crystal, space group, theory, Im ε_inter at ħω = 3 eV, Im ε_inter at ħω = 5 eV
Se2 Sn1 Y3, "C2/c, #15", r²SCAN+rVV10, 8.8, 6.6